Calculated properties

Calculations on B6N5P (space group P-62m) with DFT (LDA) yield a unit cell volume of 116.7 Å³ and a number of atoms in the cell of 12.